Simulation summary

compound  space group  method  E_nonpolar − E_polar [meV per atom]
SiNF  Pmn21  r2SCAN+rVV10  253
Ag2SiSe3  Cmc21  r2SCAN+rVV10  137